With DFT-r2SCAN, we obtain for SrAg2Pt [Cmcm, no. 63] (on the lattice of SrMg2Pt) an average nearest-neighbor distance ⟨dNN⟩ of 2.863 Å and a ⟨dNN⟩ (Ag site, 6-fold coordination) of 2.887 Å.